Computed values

compound & symmetry & theory & result \\
\hline
AgIn2 & Cmmm & r2SCAN & Ag-site V$_{zz}$ 1.63 ×10²¹ V/m²; silver electric field gradient (EFG) asymmetry parameter 0.09; In-site V$_{zz}$ 2.98 ×10²¹ V/m²; indium electric field gradient (EFG) asymmetry parameter 0.33; size of the In NMR quadrupolar coupling C$_Q$ 55.6 MHz; frequency of the uppermost In NQR line 9.18 MHz \\
CaMg3Zn3 & P63/m & r2SCAN & Ca-site V$_{zz}$ -0.95 ×10²¹ V/m²; calcium electric field gradient (EFG) asymmetry parameter 0.00; size of the Ca NMR quadrupolar coupling C$_Q$ 0.938 MHz; frequency of the uppermost Ca NQR line 0.201 MHz; Mg-site V$_{zz}$ 0.31 ×10²¹ V/m²; magnesium electric field gradient (EFG) asymmetry parameter 0.51 \\